{"formula": "beta-GaSe", "sg": "P6_3/mmc", "case": "-0.5% uniaxial strain parallel to [0001]", "xc": "B3LYP", "onset of strong absorption (10 per μm) [eV]": 3.831, "reflectance at 589 nm [%]": 22.22, "refractive index at 589 nm": 2.783, "extinction coefficient at 589 nm": 0.002, "refractive index at 193 nm": 2.027, "extinction coefficient at 193 nm": 2.166, "expt.": "unstrained GaSe (phase not stated): refractive index = 2.75 (single crystal, at 1547 nm)"}
{"formula": "SrZn2F7", "sg": "Cmmm", "xc": "DFT-r2SCAN", "states at the Fermi level [per eV per atom]": 0.37}
{"formula": "Ni3In2Au", "sg": "P6/mmm", "xc": "DFT-PBEsol", "bulk modulus [GPa]": 128}
{"formula": "CuCo2O4", "sg": "R3m", "xc": "r2SCAN+U", "remark": "One compound that might be among its lowest competing phases, Cu5Co19O32 (structure by analogy, space group R3m, with 56 atoms in its primitive cell), went uncalculated, so the energy above the hull may be too low", "energy above hull [meV/atom]": 23}